Simulation summary

With r²SCAN, we obtain for Y2Cu2O5 in Pnma a pressure derivative of the band gap of -3.8 meV/GPa, a calculated hydrostatic deformation potential of the gap (dE_g/dlnV) of 0.43 eV, a calculated change in the smallest direct energy gap per unit volumetric strain of 0.38 eV, a logarithmic derivative of the magnetic moment with respect to volume of 0.30 and a bulk modulus of elasticity of 114 GPa.
Calculations on rubidium potassium silver fluoride (RbK2AgF4) in Cmcm, no. 63 with r²SCAN yield a formation energy per atom of -2.43 eV per atom.
Calculations on Bi12GeO20 in I23 with r²SCAN yield a modulus of rigidity of 33 GPa and a modulus of elasticity of 84 GPa. As measured, it has a shear modulus of 32 GPa and a Young's modulus of 82 GPa.
Calculations on LiPt2Al in I4/mmm with r²SCAN yield a distance between the nearest lithium and platinum atoms of 2.59 angstrom and a distance between the nearest platinum and aluminum atoms of 2.59 angstrom.
Calculations on scandium palladium copper germanide (ScPdCuGe2) in I-4m2, no. 119 with r²SCAN yield a lowest q = 0 optical phonon frequency ν_opt (minus sign if imaginary) of 91.50 cm^-1.
Calculations on calcium yttrium nickel sulfide (CaYNiS3) in Cmcm, no. 63 with r²SCAN yield a distance between the nearest nickel and sulfur atoms of 2.29 angstrom, a distance between the nearest yttrium and sulfur atoms of 2.72 angstrom and a distance between the nearest calcium and sulfur atoms of 2.85 angstrom.
Calculations on tantalum zirconium vanadium nitride (Ta2Zr3VN6) in P-6m2, no. 187 with PBEsol yield a lowest q = 0 optical phonon frequency ν_opt (minus sign if imaginary) of 49.29 cm^-1, a ρ_ph(300 K) in the ab plane of 62.65 μΩ cm, a c-axis ρ_e-ph at 300 K of 66.87 μΩ cm, an e-ph coupling constant of 0.474 and a 300 K electron mean free path of 3.228 nm.
Calculations on BaMgGa2Al2 in P-3m1 with r²SCAN yield a V_zz(Ba) of -3.65 ×10²¹ V/m², a (V_xx − V_yy)/V_zz at the Ba site of 0.00, an absolute value of eQV_zz/h at the barium nucleus of 20.8 MHz, a highest NQR transition frequency for Ba of 10.4 MHz, a V_zz(Mg) of 0.07 ×10²¹ V/m² and a (V_xx − V_yy)/V_zz at the Mg site of 0.00.
Calculations on CmAg5 in F-43m with r²SCAN yield a formation energy per atom including spin-orbit coupling of -0.119 eV per atom and a N(E_F) with SOC of 0.50 per eV per atom.
Calculations on electrons in Zr2Pd2InBi in I-42d with HSE06 + spin-orbit coupling yield a Seebeck coefficient at 600 K and a carrier concentration of 1e+18 cm⁻³ of -458 μV K⁻¹, a Seebeck coefficient at 600 K and a carrier concentration of 1e+19 cm⁻³ of -424 μV K⁻¹, a Seebeck coefficient at 600 K and a carrier concentration of 1e+20 cm⁻³ of -234 μV K⁻¹ and a Seebeck coefficient at 600 K and a carrier concentration of 1e+21 cm⁻³ of -76 μV K⁻¹.
With r2SCAN+rVV10, we obtain for C16H20Cl2CuN4O10 in P-1, no. 2 a V_zz(Cu) of -7.00 ×10²¹ V/m², a (V_xx − V_yy)/V_zz at the Cu site of 0.54, an absolute value of eQV_zz/h at the copper nucleus of 37.2 MHz, a highest NQR transition frequency for Cu of 19.5 MHz, a V_zz(Cl) of -0.58 ×10²¹ V/m² and a (V_xx − V_yy)/V_zz at the Cl site of 0.72.
With r²SCAN, we obtain for Zr4CoSn in P4/mcc a V_zz(Zr) of 6.84 ×10²¹ V/m², a (V_xx − V_yy)/V_zz at the Zr site of 0.33, an absolute value of eQV_zz/h at the zirconium nucleus of 29.1 MHz, a highest NQR transition frequency for Zr of 8.56 MHz, a V_zz(Co) of 0.75 ×10²¹ V/m² and a (V_xx − V_yy)/V_zz at the Co site of 0.00.
Calculations on CdCl2H2O2Pb in P3m1, no. 156 with mBEEF yield a calculated E_gap of 2.78 eV.
Calculations on AlSe3TeTlZn in P1, no. 1 ((001) plane strained biaxially by -1%) with PBEsol yield a calculated min. direct gap of 0.310 eV.
With r²SCAN, we obtain for francium thallium fluoride (Fr4TlF5) in I4, no. 79 an average volume per atom of 27.7 Å^3/atom.
With HSE06, we obtain for C2CsNa2O6 in C2/m, no. 12 a calculated band gap in one spin channel of 6.86 eV.
With r²SCAN, we obtain for strontium nickel tin germanide (SrNiSn2Ge) in I4mm, no. 107 a distance between the nearest nickel and germanium atoms of 2.31 angstrom, a distance between the nearest nickel and tin atoms of 2.57 angstrom and a distance between the nearest strontium and germanium atoms of 3.35 angstrom.
Calculations on hafnium niobium tungsten carbide (HfNbWC2) in R3m, no. 160 with PBEsol yield an ab-plane ρ × λ of 16.34 10⁻¹⁶ Ω m², a product of resistivity and electron mean free path along the c direction of 15.52 10⁻¹⁶ Ω m², a polycrystalline Poisson's ratio ν (Hill average) of 0.246, a longitudinal sound velocity v_l (polycrystalline) of 6.097 km/s, an aggregate shear-wave velocity V_S of 3.539 km/s and a Debye characteristic temperature from elastic data of 500.5 K.
Calculations on La2RhSn4 in Amm2 with r²SCAN yield a compression modulus of 67 GPa.
Calculations on chromium vanadium oxide (CrVO3) in P1, no. 1 with r2SCAN+U yield a m_h at 16° to [100] of 4.5 m₀, an effective hole mass 17° away from the [1−10] direction of 9.6 m₀ and a hole mass 12° off the ab-plane normal of 28 m₀.
Calculations on BaPd3Si in Imma with r²SCAN yield a L* value of 77, a CIELAB a* (+ red, − green) of -1, a yellowness (b*) of -1 and a colour coordinate C* (CIELAB) of 2.
Calculations on yttrium manganese indium selenide (YMnInSe3) in Cmcm, no. 63 with r2SCAN+rVV10 yield a distance between the nearest manganese and selenium atoms of 2.48 angstrom, a distance between the nearest yttrium and selenium atoms of 2.86 angstrom and a distance between the nearest indium and selenium atoms of 3.30 angstrom.
Calculations on Sr3Mn2NbO9 in P-3m1 with r2SCAN+U yield a pressure derivative of the band gap of -10.9 meV/GPa, a calculated hydrostatic deformation potential of the gap (dE_g/dlnV) of 1.86 eV, a calculated change in the smallest direct energy gap per unit volumetric strain of 1.83 eV, a logarithmic derivative of the magnetic moment with respect to volume of 0.45 and a bulk modulus of elasticity of 171 GPa.
Calculations on rutile-type GeO2(110) with a Co(0001) overlayer with r2SCAN+rVV10 (remark: this method failed a lab check: a work of adhesion's change between two substrates) yield a work of separation W_sep of 1.58 J/m², an adhesion work (no more than twice the surface energy of the metal) of 1.58 J/m² and an equilibrium wetting angle θ_eq of 112 °.